DFT results

Formula; Space group; Method; Result
BeNiO2; P3m1, #156; GGA-PBE; "volume of the unit cell 34.95 Å³; number of atoms in the cell 4"
MoTi; Cmmm, #65; GGA-PBEsol; "volume of the unit cell 61.53 Å³; number of formula units Z 2"
CrGdS3; Pnma, #62; GGA-PBE; volume of the unit cell (20 atoms) 385.6 Å³
MgNb4O12V; P1, #1; r2SCAN+U; "volume of the unit cell 217.6 Å³; number of formula units Z 1; volume per atom 12.09 Å³"
KO3Zr; C2/m, #12; DFT-LDA; "volume of the unit cell 277.5 Å³; number of formula units Z 4"
As4C2ClFLa2; Pm, #6; PET-MAD-S 1.6 (machine-learned potential); volume of the unit cell (Z = 1) 258.2 Å³
IrNiTi6; Pm-3, #200; GGA-PBEsol; volume of the unit cell (8 atoms) 118.7 Å³
FeCo2Ga; Fm-3m; PET-OMat-S (machine-learned potential); "volume of the unit cell 187.2 Å³; number of formula units Z 4; volume per atom 11.70 Å³"